Computed values

tetragonal Ti2NbSi2 [P4/mbm, #127] | DFT-r2SCAN | transition temperature Tc calculated with μ* set to 0.10: 0.00 K | transition temperature Tc calculated with μ* set to 0.16: 0.00 K
orthorhombic YRh4Ge2 [Pnma, #62] | DFT-PBEsol | transition temperature Tc calculated with μ* set to 0.10: 0.00 K | transition temperature Tc calculated with μ* set to 0.16: 0.00 K